First-principles data

W3MoTe2Se6 (P-6m2) by r2SCAN+rVV10 → electrons per atom (filled shells, Te 5p) 4.1, band centre from the valence band top (filled shells, Te 5p) -3.34 eV, electrons per atom (filled shells, Se 4p) 4.2, band centre from the valence band top (filled shells, Se 4p) -3.95 eV
Hg2Co2SF6 (Fd-3m) by r2SCAN+U → electrons per atom (filled shells, F 2p) 5.8, band centre from the valence band top (filled shells, F 2p) -3.85 eV
TlHP2O6 (P-1) by r²SCAN → electrons per atom (filled shells, Tl 6s) 1.9, band centre from the valence band top (filled shells, Tl 6s) -1.95 eV, electrons per atom (filled shells, Tl 6p) 0.4, band centre from the valence band top (filled shells, Tl 6p) -2.96 eV, electrons per atom (filled shells, H 1s) 0.4, band centre from the valence band top (filled shells, H 1s) -8.34 eV
Ru5InSi4 (No. 123) by r²SCAN → electrons per atom (filled shells, Ru 4d) 7.6, band centre from the Fermi level (filled shells, Ru 4d) -2.91 eV, electrons per atom (filled shells, In 5s) 0.9, band centre from the Fermi level (filled shells, In 5s) -7.08 eV, electrons per atom (filled shells, In 5p) 2.1, band centre from the Fermi level (filled shells, In 5p) -4.21 eV
Y6P3Se2S (No. 12) by r²SCAN → electrons per atom (filled shells, Y 4d) 2.0, electrons per atom (filled shells, P 3p) 4.0, band centre from the Fermi level (filled shells, P 3p) -3.40 eV, electrons per atom (filled shells, Se 4p) 4.7, band centre from the Fermi level (filled shells, Se 4p) -4.77 eV, electrons per atom (filled shells, S 3p) 4.8
Zr3Ni2Si3 (No. 63) by r²SCAN → electrons per atom (filled shells, Zr 4d) 3.2, band centre from the Fermi level (filled shells, Zr 4d) -2.20 eV, electrons per atom (filled shells, Ni 3d) 8.9, band centre from the Fermi level (filled shells, Ni 3d) -2.40 eV, electrons per atom (filled shells, Si 3p) 3.1, band centre from the Fermi level (filled shells, Si 3p) -3.43 eV
Ti2GeN (No. 166) by r²SCAN → electrons per atom (filled shells, Ti 3d) 2.8, band centre from the Fermi level (filled shells, Ti 3d) -2.88 eV, electrons per atom (filled shells, Ge 4s) 1.5, band centre from the Fermi level (filled shells, Ge 4s) -9.07 eV, electrons per atom (filled shells, Ge 4p) 2.9, band centre from the Fermi level (filled shells, Ge 4p) -3.66 eV
K5NaBr6 (No. 12) by r2SCAN+rVV10 → electrons per atom (filled shells, K 3p) 6.0, band centre from the valence band top (filled shells, K 3p) -11.44 eV, electrons per atom (filled shells, Br 4p) 5.8, band centre from the valence band top (filled shells, Br 4p) -0.56 eV
Nb14WIn (P4/mmm) by r²SCAN → electrons per atom (filled shells, In 5p) 2.3, band centre from the Fermi level (filled shells, In 5p) -2.75 eV
LaYC (No. 12) by r2SCAN+rVV10 → electrons per atom (filled shells, La 5d) 2.1, electrons per atom (filled shells, La 4f) 0.1, band centre from the Fermi level (filled shells, La 4f) -1.59 eV, electrons per atom (filled shells, Y 4d) 1.8, electrons per atom (filled shells, C 2p) 3.2, band centre from the Fermi level (filled shells, C 2p) -1.89 eV
CsAgTiCl6 (No. 149) by r2SCAN+rVV10 → electrons per atom (filled shells, Cs 5p) 6.0, band centre from the valence band top (filled shells, Cs 5p) -7.09 eV, electrons per atom (filled shells, Ag 4d) 9.9, band centre from the valence band top (filled shells, Ag 4d) -1.51 eV, electrons per atom (filled shells, Ti 3d) 2.4, electrons per atom (filled shells, Cl 3p) 5.5
Cu5O4(AsO4)2 (No. 2) by r²SCAN → electrons per atom (filled shells, Cu 3d) 9.0, band centre from the valence band top (filled shells, Cu 3d) -2.82 eV, electrons per atom (filled shells, As 4s) 0.5, band centre from the valence band top (filled shells, As 4s) -9.27 eV, electrons per atom (filled shells, As 4p) 1.2, band centre from the valence band top (filled shells, As 4p) -5.28 eV
Na2CdSe2 (P3m1) by r2SCAN+rVV10 → electrons per atom (filled shells, Cd 4d) 10, band centre from the valence band top (filled shells, Cd 4d) -7.97 eV, electrons per atom (filled shells, Se 4p) 5.2, band centre from the valence band top (filled shells, Se 4p) -1.39 eV
Bi2CoSbO8 (No. 65) by r2SCAN+U → electrons per atom (filled shells, Bi 6s) 1.3, band centre from the Fermi level (filled shells, Bi 6s) -9.91 eV, electrons per atom (filled shells, Bi 6p) 1.1, band centre from the Fermi level (filled shells, Bi 6p) -5.66 eV, electrons per atom (filled shells, Co 3d) 7.1, band centre from the Fermi level (filled shells, Co 3d) -3.51 eV
TlCm3O6 (No. 36) by r²SCAN → electrons per atom (filled shells, Tl 6s) 0.8, band centre from the valence band top (filled shells, Tl 6s) -6.45 eV, electrons per atom (filled shells, Tl 6p) 0.8, band centre from the valence band top (filled shells, Tl 6p) -3.66 eV, electrons per atom (filled shells, Cm 6d) 1.2, band centre from the valence band top (filled shells, Cm 6d) -3.36 eV
MgHf5Co6 (Immm) by r²SCAN → electrons per atom (filled shells, Hf 5d) 3.2, band centre from the Fermi level (filled shells, Hf 5d) -2.53 eV, electrons per atom (filled shells, Co 3d) 7.8, band centre from the Fermi level (filled shells, Co 3d) -2.18 eV